[DFT (r2SCAN)] rhombohedral KIO₃ (R3): hole mass (in the ab plane) = 1.7 m_e, hole mass (along c) = 0.99 m_e
[r2SCAN+rVV10] Rb2TlAlSb2 (Ibam): hole mass (along a) = 0.46 m_e, hole mass (along c) = 0.50 m_e, hole mass (along b) = 8.9 m_e
[r2SCAN+rVV10] orthorhombic HfAg₂Rb₂Te₄ (C222): hole mass (along b) = 0.44 m_e, hole mass (along c) = 1.1 m_e, hole mass (along a) = 1.1 m_e
[DFT (r2SCAN)] monoclinic AcP₂O₆Cl (C2/c): hole mass (at 7° from [10−1]) = 7.9 m_e, hole mass (at 26° from the normal to the ab plane) = 11 m_e, hole mass (along b) = 11 m_e
[r2SCAN+rVV10] ZnAl4S7 (Pmn21): hole mass (along a) = 1.1 m_e, hole mass (along c) = 3.7 m_e, hole mass (along b) = 8.7 m_e
[r2SCAN+rVV10] rhombohedral BiSb₃Te₆ (R3̄m): hole mass (in the ab plane) = 0.11 m_e, hole mass (along c) = 0.30 m_e
[r2SCAN+rVV10] monoclinic SnNaBrCl₂ (P2₁/m): hole mass (along [10−1]) = 0.44 m_e, hole mass (along b) = 2.7 m_e, hole mass (at 20° from [101]) = 23 m_e
[r2SCAN+rVV10] tetragonal TiBa₄P₄ (P4₂/nmc): hole mass (in the ab plane) = 0.86 m_e, hole mass (along c) = 0.80 m_e
[DFT (r2SCAN)] trigonal Rb₃YB₂O₆ (P3̄m1): hole mass (in the ab plane) = 1.5 m_e
[r2SCAN+rVV10] triclinic AsOF₃ (P1): hole mass (at 14° from a) = 2.1 m_e, hole mass (at 13° from c) = 4.1 m_e, hole mass (at 10° from the normal to the ac plane) = 20 m_e
[r2SCAN+rVV10] orthorhombic VNiRb₂S₄ (Fddd): hole mass (along a) = 2.0 m_e, hole mass (along b) = 16 m_e
[r2SCAN+rVV10] triclinic C₁₁H₁₆N₂O₅S (P1̄): hole mass (at 2° from a) = 7.2 m_e
[r2SCAN+rVV10] rhombohedral LiK₃Cs₄Br₈ (R3̄m): hole mass (in the ab plane) = 4.5 m_e, hole mass (along c) = 3.5 m_e
[r2SCAN+rVV10] triclinic AsTeS₂ (P1): hole mass (at 6° from b) = 0.27 m_e, hole mass (at 17° from the normal to the bc plane) = 1.7 m_e, hole mass (at 17° from c) = 4.8 m_e
[r2SCAN+rVV10] RbTl2F3 (Pmc21): hole mass (along a) = 1.3 m_e, hole mass (along c) = 1.6 m_e, hole mass (along b) = 6.7 m_e
[DFT (r2SCAN)] triclinic Cu₆OF₁₁ (P1): hole mass (at 8° from [110]) = 2.0 m_e, hole mass (at 10° from [1−10]) = 15 m_e
[DFT (r2SCAN)] tetragonal InIr₂Nb₂Sb (I4̄2d): hole mass (in the ab plane) = 0.30 m_e, hole mass (along c) = 1.1 m_e
[r2SCAN+rVV10] monoclinic NpSr₂Tl₃S₆ (C2/m): hole mass (along c) = 0.63 m_e, hole mass (normal to the bc plane) = 1.2 m_e, hole mass (along b) = 1.9 m_e
[DFT (r2SCAN)] orthorhombic perovskite ScTbO₃: hole mass (along b) = 0.69 m_e, hole mass (along c) = 4.3 m_e, hole mass (along a) = 4.5 m_e
[r2SCAN+rVV10] triclinic C₂₆H₃₈N₄O₈P₂ (P1̄): hole mass (at 2° from [1−10]) = 7.8 m_e, hole mass (at 20° from [110]) = 16 m_e
[r2SCAN+rVV10] tetragonal ScAgTl₂Cl₆ (I4/m): hole mass (in the ab plane) = 1.5 m_e
[DFT (r2SCAN)] triclinic Sr₂BaGe₃O₉ (P1̄): hole mass (along [110]) = 1.4 m_e, hole mass (at 19° from [1−11]) = 24 m_e, hole mass (at 14° from [10−1]) = 43 m_e
[r2SCAN+rVV10] C5H7N3O4 (P-1): hole mass (along [101]) = 15 m_e, hole mass (at 15° from [1−1−1]) = 22 m_e
[DFT (r2SCAN)] tetragonal NaCs₂BrF₆ (I4/mmm): hole mass (in the ab plane) = 3.3 m_e, hole mass (along c) = 5.3 m_e